DFT results

DFT-r2SCAN predicts that orthorhombic K2PbGeO4 in #31 has a 4s orbital population per Ge atom (occupied states) of 0.6, a band center ε_4s − E_VBM of occupied Ge states of -6.54 eV, a 4p orbital population per Ge atom (occupied states) of 1.0, a band center ε_4p − E_VBM of occupied Ge states of -3.44 eV, a 2p orbital population per O atom (occupied states) of 5.1 and a band center ε_2p − E_VBM of occupied O states of -1.93 eV.

DFT-r2SCAN gives orthorhombic KHCO2 in #63 a 3p orbital population per K atom (occupied states) of 6.0, a band center ε_3p − E_VBM of occupied K states of -11.41 eV, a 1s orbital population per H atom (occupied states) of 0.8, a band center ε_1s − E_VBM of occupied H states of -5.20 eV, a 2p orbital population per C atom (occupied states) of 2.0 and a band center ε_2p − E_VBM of occupied C states of -5.55 eV.